{"compound": "ZnPtRuNb", "space_group": "I-4m2", "method": "r2SCAN meta-GGA", "atomic volume [Å³/atom]": 14.9}
{"compound": "α-Al2O3", "space_group": "R-3c", "system": "Si_Al-C_Al complex", "method": "r2SCAN meta-GGA", "remark": "C_Al–Si_Al(-4) can rearrange into a lower defect; C_Al–Si_Al(-4) has rearranged away from the named sites; the host may rearrange around C_Al–Si_Al(-4); C_Al–Si_Al(-4) may not be converged; the host may rearrange around C_Al(-3)", "complex binding energy for C_Al′′′ + Si_Al′ -> (C_Al–Si_Al)′′′′ (isolated defects minus complex) [eV]": 2.90}
{"compound": "GaIn2YI6", "space_group": "R3", "method": "r2SCAN+rVV10", "first-neighbor distance r(Y–I) [Å]": 3.01, "first-neighbor distance r(Ga–I) [Å]": 3.17, "first-neighbor distance r(In–I) [Å]": 3.47}
{"compound": "Co3Hf2Si4", "space_group": "Pbcn", "method": "r2SCAN meta-GGA", "enthalpy of formation [eV/atom]": -0.70}
{"compound": "Ba4N2HBr", "space_group": "R-3m", "method": "DFT (PBEsol)", "compression modulus [GPa]": 39}
{"compound": "I4/mmm Pt2Si(112)/F-43m ZnSe(110)", "method": "r2SCAN+rVV10", "remark": "this method failed a lab check: work of separation", "work of separation [J/m2]": 1.16}
{"compound": "PaTl3Sb3S8", "space_group": "R-3m", "method": "HSE06 hybrid DFT", "max. abs. magnetic moment per Pa atom (within atomic spheres) [Bohr magnetons]": 0.90}
{"compound": "F-43m ZnSe(100)/Pmc21 AlInN2(100) [wurtzite (11-20)]", "method": "r2SCAN+rVV10", "work of separation [J/m2]": 1.60, "shortest distance across the interface [Å]": 1.92, "potential step due to the interface dipole [eV]": 0.110}
{"compound": "CsSnH", "space_group": "Ama2", "system": "+1.5% shear strain between [010] and [100]", "method": "DD-r2SCANH", "calculated E_gap [eV]": 1.43}
{"compound": "PaCd2AgO6", "space_group": "C2/m", "method": "r2SCAN meta-GGA", "m*_DOS (electrons) [mₑ]": 11, "effective density of states in the conduction band at 300 K [cm^-3]": 9.7e+20, "energy distance from the lowest conduction band to the next [eV]": 1.65, "mh* [mₑ]": 2.6, "DOS effective mass m*_DOS (holes) [mₑ]": 5.9, "effective density of states for holes at T = 300 K [cm^-3]": 3.6e+20}
{"compound": "I-4 Ni3P(110)/Fm-3m KH(100)", "method": "r2SCAN+rVV10", "remark": "this method failed a lab check: work of separation", "work of separation [J/m2]": 1.07}
{"compound": "GaK4Br7", "space_group": "C2", "method": "r2SCAN + spin-orbit coupling", "r2SCAN+SOC band gap [eV]": 3.15}